Calculated properties

r2SCAN with HSE06 band edges gives v_{N} in rhombohedral Al2C3N6 (R-3c) (host decomposition products as atomic reservoirs) (remark: further charges may be stable) an E_form (E_F at midgap) of 1.98 eV.

HISS predicts that cubic CuNi4Ti (F-43m) (using the ScNi4Cu cell parameters) (remark: doubtful) has a D(E) averaged from about 0.2 eV below to about 0.2 eV above E_F of 0.398 states/eV per atom.

r2SCAN+rVV10 predicts that cubic Y2GeSe4 (Fd-3m) has an E_above_hull of 92 meV atom⁻¹, an energy of cohesion of 4.91 eV atom⁻¹ and a D_calc of 4.67 g/cc.

r2SCAN+rVV10 predicts that a Mg(0001) (P63/mmc)/Ta2C(0001) (P-3m1) stack, fit 2 has a work of separation (WoS) of 3.05 J/m², a d_min (film–substrate) of 2.95 angstrom and a ΔΦ (film relative to the substrate) of -1.19 eV.